Simulation summary

According to r2SCAN, Sc3Co3Ge2Si (space group P-62m) has a unit cell volume of 137.3 Å³ and a number of atoms in the cell of 9.